First-principles data

tetragonal CoPt3 (P4/mmm) | r²SCAN | reflectance (450 nm): 67 % | reflectance (550 nm): 71 % | reflectance (633 nm): 71 % | reflectance (650 nm): 72 %
monoclinic ZrTe2S (P2_1/m) | r2SCAN+rVV10 | elastic constant (C46): 1.9 GPa
Sc8SiAs3Te4 (R-3m) | r²SCAN | colour CIELAB (L*): 66 | colour CIELAB (a*): 2 | colour CIELAB (b*): 1 | colour CIELAB (C*): 2
trigonal GeSi2 (P3m1) | r²SCAN | lowest optical phonon at the zone centre (negative if imaginary): 54.94 cm⁻¹
Al4SnSe7 (Pc), Al vacancy, site 2a at 0.5 0.07 0.0, in the growth that favours it most | r2SCAN+rVV10 with HSE06 band edges | formation energy with Fermi level in mid gap: 1.26 eV
cubic perovskite rubidium magnesium fluoride (Pm-3m), free carriers (electrons) | HSE06 + SOC | Seebeck coefficient at 300 K (doping 1e+18 per cm³): -396 μV/K | Seebeck coefficient at 300 K (doping 1e+19 per cm³): -206 μV/K | Seebeck coefficient at 300 K (doping 1e+20 per cm³): -65 μV/K
rhombohedral Li3NbS3Se (R3m) | r²SCAN | mean electron mass: 1.82 m_e
Ge0.75Sn0.25Se (Pnma), random alloy | r2SCAN+rVV10 | mean nearest neighbour distances (Ge–Se): 2.56 Å | mean nearest neighbour distances (Sn–Se): 2.76 Å
(0 1 0)-oriented orthorhombic SrFe3(PO4)3 surface (Imma), terminated by half a plane of O over half a plane of SrPO2, half a plane of O and FeO2 | r2SCAN+U | moment within spheres of topmost atoms (Fe): 3.41 μB
Zr3Au2Zn9 (Immm) | r²SCAN | electrons per atom (filled shells, Zr 4d): 3.6 | band centre from the Fermi level (filled shells, Zr 4d): -1.85 eV | electrons per atom (filled shells, Au 5d): 9.7 | band centre from the Fermi level (filled shells, Au 5d): -5.30 eV | electrons per atom (filled shells, Zn 3d): 10 | band centre from the Fermi level (filled shells, Zn 3d): -7.51 eV
tetragonal BaTiPb2O6 (P4mm) | MACE-MPA-0 (machine-learned potential) (remark: without LO-TO splitting) | top optical phonon: 765 cm-1
monoclinic NaAg3Al2B2S8 (C2) | MACE-MPA-0 (machine-learned potential) | elastic Debye temperature: 307.4 K
(1 0 0)-oriented orthorhombic Au3SbBi2 surface (Cmcm), 13.6 Å thick | GGA-PBEsol | work function: 4.25 eV
SbSeI (Pnma), at 300 K | r2SCAN+rVV10 | cubic forces at classical thermal displacements percent of harmonic: 17 | four phonon percent of heat carrying phonons scattering: 12 | tunnelling percent of conductivity: 7
In5AsSb4 (R3m) | GGA-PBEsol | volume: 33.3 Å³/atom
orthorhombic MnSeO4 (manganese selenate) (Cmcm), oxygen 1s core state | r2SCAN+U | binding energy from the valence band top: 530.19 eV